First-principles data

## BeZnTe2 (space group Pmn21, No. 31)
HSE06 hybrid DFT results
high-frequency dielectric constant: 7.03
index of refraction (n): 2.65
birefringence magnitude: 0.027
R (below Eg): 0.205
αe: 16.1 Å³ per formula unit

## AlAuPd2 (space group P4/mmm, No. 123)
r2SCAN meta-GGA results
shear modulus of elasticity: 72.0 GPa
modulus of elasticity: 190 GPa
transverse contraction ratio: 0.32
calculated density: 12 g/cm3
incompressibility K: 177 GPa
universal anisotropy: 0.49

## Ga2Eu (space group Imma, No. 74)
r2SCAN meta-GGA results
first-neighbor distance r(Ga–Ga): 2.64 angstrom
minimum europium–gallium bond distance d_min: 3.11 angstrom

## ZnLiKSe2 (space group I-4m2, No. 119)
r²SCAN shifted to the HSE06 gap results
refractive index at 589 nm (E ⊥ c): 2.32
n (E ∥ c, λ = 589 nm): 2.29

## Sn2Cu5Ni (space group Pmm2, No. 25)
HSE06 hybrid DFT results
remark: doubtful: it includes the strain energy of another functional's geometry
ΔEf: -0.07 eV/atom

## Sc5CO5 (space group C2/m)
r2SCAN meta-GGA results
colour parameter L*: 41
a* value: -3
b* (CIELAB color): -15
chroma in the CIE L*a*b* colour space: 16

## MgTe (space group R-3m), at 300 K
r²SCAN+rVV10 results
κ_lat: 6.6 W/(m K)
κL (isotopically pure): 6.7 W/(m K)
lattice thermal conductivity of a polycrystal with 100 nm grains: 3.6 W/(m K)
thermal diffusivity α (lattice only): 5.6 mm²/s
CV/V: 1.18 MJ/(m³ K)
heat-capacity-weighted relative anharmonic linewidth (% of phonon frequency): 1.5

## Ga2Pt2ScSr (space group P-3m1, No. 164)
vdW-DF2 results
ΔEf: -0.98 eV/atom

## TaNiAs (space group Pnma)
r²SCAN, from the optical spectrum results
plasma frequency of the conduction electrons: 2.32 eV

## Al3ZnMg (space group P21/m, No. 11)
r2SCAN meta-GGA results
average Mg Bader charge: 1.54 e
average Zn Bader charge: -1.42 e
average Al Bader charge: -0.04 e

## β-Ga2O3 (space group C2/m, No. 12), carbon replacing oxygen next to iron replacing gallium (C_O–Fe_Ga)
HSE06 hybrid DFT results
association energy (positive if bound) for Fermi energy at mid-gap: 0.26 eV
association energy (positive if bound) for Fermi energy at the conduction band edge: -0.47 eV
association energy (positive if bound) for neutral pair from neutral constituents: -0.17 eV

## Zr4Pd2In5 (space group P2/m)
r2SCAN meta-GGA results
elastic stiffness constant C46: 3.1 GPa

## SnIr2Mg2 (space group Immm, No. 71)
r2SCAN meta-GGA results
first-neighbor distance r(Ir–Ir): 2.52 angstrom
minimum iridium–tin bond distance d_min: 2.62 angstrom
minimum magnesium–iridium bond distance d_min: 2.80 angstrom

## Co3V, (0001) film, around 14 Å in thickness
PBEsol+DMFT results
largest long-lived d-shell local moment in the paramagnetic state: 0.498 μ_B
maximum equal-time d-shell moment: 1.928 μ_B
ratio of the quasiparticle effective mass to the band mass: 1.630

## Pt9PdRh2 (space group P4/mmm, No. 123)
r2SCAN meta-GGA results
mean-field estimate of the ordering temperature: 591 K
θCW: 439 K

## SnHfS2Te2 (space group P-3m1, No. 164), neutral sulfur vacancy defect (Vac_S), 24-atom cell, chemical potentials of the pure elements
r2SCAN meta-GGA results
remark: doubtful: it includes the strain energy of another functional's geometry
ΔEf: 1.82 eV